Simulation summary

crystal; space group; system; functional; remark; formation energy with Fermi level in mid gap [eV]
rhombohedral silver bismuth selenide; #166; V_Se center, Δμ at the growth limit of lowest defect ΔHf; r2SCAN with HSE06 band edges; further charges may be stable; 1.30
RhSF; #156; O_F center, Δμ at the growth limit of lowest defect ΔHf; r2SCAN+rVV10 with HSE06 band edges; -; 1.08
CdInPS; #160; O_P center, Δμ at the growth limit of lowest defect ΔHf; r2SCAN+rVV10 with HSE06 band edges; -; 1.31
K₃Na₂SnP₃; #64; V_Sn center, Δμ at the growth limit of lowest defect ΔHf; r2SCAN+rVV10 with HSE06 band edges; further charges may be stable; 1.27
lutetium niobate; #13; V_Lu center, Δμ at the growth limit of lowest defect ΔHf; r2SCAN with HSE06 band edges; further charges may be stable; 2.49
AcSF; P4/nmm; Ac vacancy, in the growth that favours it most; r2SCAN with HSE06 band edges; further charges may be stable; 2.62
cubic ruthenium ditelluride; -; I_Te center, Δμ at the growth limit of lowest defect ΔHf; r2SCAN with HSE06 band edges; -; 0.91
BaZnPF; #129; F_P center, Δμ at the growth limit of lowest defect ΔHf; r2SCAN with HSE06 band edges; further charges may be stable; 1.60